CsK4Pu3O12 (C2/m, No. 12) | r2SCAN+U | Pu 5f PDOS per atom integrated over occupied states: 4.8 | plutonium 5f band centre (filled states only, valence band top at zero): -2.28 eV | O 2p PDOS per atom integrated over occupied states: 4.6 | oxygen 2p band centre (filled states only, valence band top at zero): -2.64 eV